DFT-r2SCAN gives MgPt2O6 (P-31m) an electrons per atom (filled shells, Pt 5d) of 7.4, a band centre from the Fermi level (filled shells, Pt 5d) of -4.47 eV, an electrons per atom (filled shells, O 2p) of 4.9 and a band centre from the Fermi level (filled shells, O 2p) of -3.71 eV.
DFT-r2SCAN predicts that ZrTa2Nb6 (C2/m) has an electrons per atom (filled shells, Zr 4d) of 3.1, a band centre from the Fermi level (filled shells, Zr 4d) of -1.62 eV, an electrons per atom (filled shells, Ta 5d) of 3.9, a band centre from the Fermi level (filled shells, Ta 5d) of -1.67 eV, an electrons per atom (filled shells, Nb 4d) of 4.3 and a band centre from the Fermi level (filled shells, Nb 4d) of -1.64 eV.